Computed values

niobium oxide dibromide in C2, 600 K
functional: r2SCAN+rVV10
a-axis lattice thermal conductivity: 0.74 W/(m K)
b-direction phonon thermal conductivity kph: 6.8 W/(m K)
phonon thermal conductivity parallel to c: 4.6 W/(m K)

Ba2O6WY in C2/m
functional: r2SCAN+U
hole effective mass along [010]: 2.9 m₀
hole band mass in a direction inclined at 18° to [100]: 3.2 m₀
hole effective mass at 18° from the normal to the ab plane: 22 m₀